Compound & Space group & Theory & Result \\
\hline
Fr2TlYF6 & Fm-3m, cubic & r2SCAN with spin–orbit coupling & valence spin splitting 0.00 meV; valence spin splitting coefficient α 0.00 eV Å; conduction spin splitting 0.00 meV; conduction spin splitting coefficient α 0.00 eV Å \\
ThTa2O7 & C2/m, monoclinic & r2SCAN with spin–orbit coupling & valence spin splitting 0.00 meV; valence spin splitting coefficient α 0.00 eV Å; conduction spin splitting 0.00 meV; conduction spin splitting coefficient α 0.00 eV Å \\
MgSe & R-3m, rhombohedral & r2SCAN with spin–orbit coupling & valence spin splitting 0.00 meV; valence spin splitting coefficient α 0.00 eV Å; conduction spin splitting 0.00 meV; conduction spin splitting coefficient α 0.00 eV Å \\
NaTl3In2Br6 & C2/m, monoclinic & r2SCAN with spin–orbit coupling & valence spin splitting 0.00 meV; valence spin splitting coefficient α 0.00 eV Å; conduction spin splitting 0.00 meV; conduction spin splitting coefficient α 0.00 eV Å \\
Sr2BiInTe5 & Cmc21 & r2SCAN with spin–orbit coupling & valence spin splitting 120 meV; conduction spin splitting 7 meV; conduction spin splitting coefficient α 0.38 eV Å \\
Na2Re3S6 & C2/c, monoclinic & r2SCAN with spin–orbit coupling & valence spin splitting 0.00 meV; valence spin splitting coefficient α 0.00 eV Å; conduction spin splitting 0.00 meV; conduction spin splitting coefficient α 0.00 eV Å \\
Na3OsH7 & P42/mnm & r2SCAN with spin–orbit coupling & valence spin splitting 0.00 meV; valence spin splitting coefficient α 0.00 eV Å; conduction spin splitting 0.00 meV; conduction spin splitting coefficient α 0.00 eV Å \\
Cs2Al2O(OH)6 & Aea2 & r2SCAN with spin–orbit coupling & valence spin splitting 0.00 meV; conduction spin splitting 0.00 meV \\
C19H19NS & P21, monoclinic & r2SCAN with spin–orbit coupling & valence spin splitting 0.00 meV; conduction spin splitting 0.00 meV \\
Cs2Ca3F8 & C2/m & r2SCAN with spin–orbit coupling & valence spin splitting 0.00 meV; valence spin splitting coefficient α 0.00 eV Å; conduction spin splitting 0.00 meV; conduction spin splitting coefficient α 0.00 eV Å \\
C16H14CdO7 & P-1, triclinic & r2SCAN with spin–orbit coupling & valence spin splitting 0.00 meV; valence spin splitting coefficient α 0.00 eV Å; conduction spin splitting 0.00 meV; conduction spin splitting coefficient α 0.00 eV Å \\
Tl3In(AsO4)2 & C2/m & r2SCAN with spin–orbit coupling & valence spin splitting 0.00 meV; valence spin splitting coefficient α 0.00 eV Å; conduction spin splitting 0.00 meV; conduction spin splitting coefficient α 0.00 eV Å \\